Calculated properties

r2SCAN+U+rVV10 predicts that vivianite (Fe₃(PO₄)₂·8H₂O) has a mean on site force constant (Fe) of 180 N/m, a mean on site force constant (H) of 259 N/m, a mean on site force constant (P) of 990 N/m and a mean on site force constant (O) of 442 N/m.

DFT (r2SCAN) gives CuPuSnS₃ in P2₁/m, no. 11 a cohesive energy of 4.30 eV/atom, a density of 6.28 g/cm³ and a formation energy with spin-orbit coupling of -1.077 eV/atom.

DFT (r2SCAN) gives CaMoN₃ in C2/m, no. 12 a computed least direct gap of 1.17 eV.

DFT (r2SCAN) predicts that NiGe₃P₄ in I4̄2m, no. 121 has an absorption of a small sphere in water (400 to 700 nm) of 9.9 μm²/μm³ and an absorption of a small sphere in water (700 to 1350 nm) of 2.3 μm²/μm³.

r2SCAN+U predicts that InCrSbO₆ in P4₂nm, no. 102 has a vibrational free energy (50 K) of 71 meV/atom, a vibrational free energy (100 K) of 70 meV/atom, a vibrational free energy (200 K) of 63 meV/atom, a vibrational free energy (298 K) of 49 meV/atom, a vibrational free energy (600 K) of -30 meV/atom and a vibrational free energy (1000 K) of -189 meV/atom.

DFT (r2SCAN) predicts that ScIr₂Al₂ in P4/mbm, no. 127 has a field gradient Vzz (Sc) of 3.01 ×10²¹ V/m², a field gradient's asymmetry (Sc) of 0.00, a quadrupole coupling size (Sc) of 16.0 MHz, a highest NQR line (Sc) of 3.43 MHz, a field gradient Vzz (Al) of -1.28 ×10²¹ V/m² and a field gradient's asymmetry (Al) of 0.33.

r2SCAN+rVV10 predicts that LiScPb₂O₆ in R3, no. 146 (ε = +1.6% along [112̄0], all other strain components zero) has a computed band gap of 1.48 eV.

DFT (r2SCAN) predicts that HfNbC₂ in R3̄m, no. 166 has a volume of 11.8 Å³ per atom.

DFT (r2SCAN) gives the 189Os Mössbauer spectrum of LiLu₂OsO₆ in P2₁/c, no. 14 an isomer shift against a source of ¹⁸⁹Ir (Os) of -0.21 mm/s.

r2SCAN+rVV10 gives CsPu₂Cl₇ in Cmmm, no. 65 an electron density of states mass of 7.6 m_e, an effective density of conduction states at 300 K of 5.3e+20 per cm³, a distance to the next conduction band of its spin of 0.03 eV, a hole density of states mass of 23 m_e, an effective density of valence states at 300 K of 2.9e+21 per cm³ and a distance to the next valence band of its spin of 0.00 eV.

DFT (r2SCAN) predicts that RbNaHgF₆ in P312, no. 149 has a hole mass (in the ab plane) of 37 m_e and a hole mass (along c) of 28 m_e.

r2SCAN+rVV10 predicts that Mn₂GeTaSe₆ in Pnma, no. 62 has a formation energy of -0.69 eV per atom.